Simulation summary

| crystal | space group | system | method | remark | result |
|---|---|---|---|---|---|
| BaRh3Al2 | P6/mmm | - | SevenNet-0 (machine-learned potential) | - | lowest optical phonon frequency at Γ (imaginary shown as negative) 44.67 1/cm |
| C40 TiSi2 | P6222 | - | HISS | - | lowest optical phonon frequency at Γ (imaginary shown as negative) 153.8 1/cm |
| Heusler ScCu2In | Fm-3m | -2% biaxial strain in the (001) plane | r²SCAN | - | lowest optical phonon frequency at Γ (imaginary shown as negative) 118.4 1/cm |
| F6GaRh | R-3 | - | GGA-PBEsol | - | lowest optical phonon frequency at Γ (imaginary shown as negative) 157.3 1/cm; average ε_∞ 3.359; isotropically averaged refractive index n(λ → ∞) 1.833; signed birefringence (n_ε − n_ω) 0.073 |
| BaBiO6Pd | P312 | - | HSE06 | doubtful: the run may have ended in a false, metastable or unconverged electronic or spin state | lowest optical phonon frequency at Γ (imaginary shown as negative) -678.8 1/cm |
| B2S2Ti3Zr | P3m1 | - | SevenNet-0 (machine-learned potential) | - | lowest optical phonon frequency at Γ (imaginary shown as negative) 97.71 1/cm |
| AuHf2Ta | P4/mmm | - | GGA-PBEsol | - | lowest optical phonon frequency at Γ (imaginary shown as negative) 93.44 1/cm; phonon-limited basal-plane resistivity at 300 K 25.03 μΩ·cm; ρ_c (phonon-limited, 300 K) 34.76 μΩ·cm; total EPC strength λ 0.684; mean free path l_e of conduction electrons at 300 K 3.346 nm |
| chalcopyrite AgAlSe2 | I-42d | -1% uniaxial strain parallel to [100] | GGA-PBEsol | - | lowest optical phonon frequency at Γ (imaginary shown as negative) 24.20 1/cm |
| Ca6Se8Zr | Fm-3m | biaxial ε_∥ = -2.25%, (001) plane | GGA-PBEsol | - | lowest optical phonon frequency at Γ (imaginary shown as negative) 69.26 1/cm |
| BaMgSnSe4 | P4/nbm | - | PET-OMAD-S+D3(BJ) (machine-learned potential) | - | lowest optical phonon frequency at Γ (imaginary shown as negative) 27.44 1/cm |
| Pb3Se2Sn2Te3 | Imm2 | - | GGA-PBEsol | - | lowest optical phonon frequency at Γ (imaginary shown as negative) -60.41 1/cm |
| Nb4Ru | I4/m | - | GGA-PBEsol | - | lowest optical phonon frequency at Γ (imaginary shown as negative) 142.5 1/cm |